Q: What does r2SCAN shifted to the HSE06 gap give for SrNbO2N (Ima2)?
A: The computed absorption threshold measured from the band-gap energy is 0.01 eV, the direct optical absorption coefficient α at λ = 589 nm is 7.5 per μm and the ideal PCE at 0.5 μm absorber thickness (direct transitions only) is 33.3 %.

Q: What does r2SCAN+rVV10 shifted to the HSE06 gap give for Rb₂LiNp₂Se₆ (rubidium lithium neptunium selenide) (C2/m)?
A: The computed absorption threshold measured from the band-gap energy is 0.00 eV.

Task: estimate the r2SCAN+rVV10 shifted to the HSE06 gap result for Y₃BSe₆ (Cmc2₁).
Answer: computed absorption threshold measured from the band-gap energy 0.18 eV, direct absorption onset at α = 10 μm⁻¹ 3.00 eV, direct optical absorption coefficient α at λ = 589 nm 0.00 per μm and ideal PCE at 0.5 μm absorber thickness (direct transitions only) 11.0 %

Q: What does r2SCAN+rVV10 shifted to the HSE06 gap give for W₂MoTe₄Se₂ (P3m1)?
A: The computed absorption threshold measured from the band-gap energy is 0.94 eV, the direct absorption onset at α = 10 μm⁻¹ is 1.67 eV, the direct optical absorption coefficient α at λ = 589 nm is 23 per μm and the ideal PCE at 0.5 μm absorber thickness (direct transitions only) is 4.9 %.

Task: estimate the r2SCAN+rVV10 shifted to the HSE06 gap result for C₃₆H₂₈N₂NiO₂ (P1̄).
Answer: computed absorption threshold measured from the band-gap energy 0.02 eV, direct optical absorption coefficient α at λ = 589 nm 0.00 per μm and ideal PCE at 0.5 μm absorber thickness (direct transitions only) 7.3 %

Q: What does r2SCAN shifted to the HSE06 gap give for Ag4CdSi2S7 (Cc)?
A: The computed absorption threshold measured from the band-gap energy is 0.39 eV, the direct absorption onset at α = 10 μm⁻¹ is 3.66 eV, the direct optical absorption coefficient α at λ = 589 nm is 0.00 per μm and the ideal PCE at 0.5 μm absorber thickness (direct transitions only) is 6.5 %.

Task: estimate the r2SCAN shifted to the HSE06 gap+SOC result for BiMgS₂Cl (C2/m).
Answer: computed absorption threshold measured from the band-gap energy 0.14 eV, direct absorption onset at α = 10 μm⁻¹ 2.81 eV, direct optical absorption coefficient α at λ = 589 nm 0.00 per μm and ideal PCE at 0.5 μm absorber thickness (direct transitions only) 9.0 %

Q: What does r2SCAN shifted to the HSE06 gap+SOC give for bismuth triiodide (BiI₃) (P3̄1m)?
A: The computed absorption threshold measured from the band-gap energy is 0.05 eV, the direct absorption onset at α = 10 μm⁻¹ is 2.06 eV, the direct optical absorption coefficient α at λ = 589 nm is 12 per μm and the ideal PCE at 0.5 μm absorber thickness (direct transitions only) is 29.0 %.

Q: What does r2SCAN shifted to the HSE06 gap give for EuSeO₃ (Pnma)?
A: The computed absorption threshold measured from the band-gap energy is 0.02 eV, the direct absorption onset at α = 10 μm⁻¹ is 1.80 eV, the direct optical absorption coefficient α at λ = 589 nm is 37 per μm and the ideal PCE at 0.5 μm absorber thickness (direct transitions only) is 27.0 %.

Task: estimate the r2SCAN shifted to the HSE06 gap result for LiVO₂Cl₂ (P2₁).
Answer: computed absorption threshold measured from the band-gap energy 0.05 eV, direct absorption onset at α = 10 μm⁻¹ 2.80 eV, direct optical absorption coefficient α at λ = 589 nm 0.00 per μm and ideal PCE at 0.5 μm absorber thickness (direct transitions only) 9.5 %

Q: What does r2SCAN shifted to the HSE06 gap give for LiTlPaS3 (Cmcm)?
A: The computed absorption threshold measured from the band-gap energy is 0.04 eV, the direct absorption onset at α = 10 μm⁻¹ is 4.70 eV, the direct optical absorption coefficient α at λ = 589 nm is 0.00 per μm and the ideal PCE at 0.5 μm absorber thickness (direct transitions only) is 13.5 %.

Q: What does r2SCAN+U shifted to the HSE06 gap give for La₄Co₃FeO₁₂ (lanthanum cobalt iron oxide) (P1̄)?
A: The computed absorption threshold measured from the band-gap energy is 0.47 eV, the direct absorption onset at α = 10 μm⁻¹ is 3.36 eV, the direct optical absorption coefficient α at λ = 589 nm is 0.00 per μm and the ideal PCE at 0.5 μm absorber thickness (direct transitions only) is 5.9 %.

Task: estimate the r2SCAN+rVV10 shifted to the HSE06 gap result for CsRbGeI₄ (I4mm).
Answer: computed absorption threshold measured from the band-gap energy 0.00 eV, direct absorption onset at α = 10 μm⁻¹ 1.74 eV, direct optical absorption coefficient α at λ = 589 nm 15 per μm and ideal PCE at 0.5 μm absorber thickness (direct transitions only) 33.3 %

Task: estimate the r2SCAN+rVV10 shifted to the HSE06 gap result for SbAsSe₃ (P2₁/m).
Answer: computed absorption threshold measured from the band-gap energy 0.23 eV, direct absorption onset at α = 10 μm⁻¹ 1.15 eV, direct optical absorption coefficient α at λ = 589 nm 32 per μm and ideal PCE at 0.5 μm absorber thickness (direct transitions only) 14.9 %

Q: What does r2SCAN+U shifted to the HSE06 gap give for vanadium(III) oxide (V₂O₃) (Pbca)?
A: The computed absorption threshold measured from the band-gap energy is 0.04 eV, the direct absorption onset at α = 10 μm⁻¹ is 2.43 eV, the direct optical absorption coefficient α at λ = 589 nm is 0.00 per μm and the ideal PCE at 0.5 μm absorber thickness (direct transitions only) is 18.2 %.

Q: What does r2SCAN+rVV10 shifted to the HSE06 gap give for AgAuGa₂Te₄ (silver gold gallium telluride) (I4̄)?
A: The computed absorption threshold measured from the band-gap energy is 0.15 eV, the direct absorption onset at α = 10 μm⁻¹ is 1.89 eV, the direct optical absorption coefficient α at λ = 589 nm is 21 per μm and the ideal PCE at 0.5 μm absorber thickness (direct transitions only) is 22.5 %.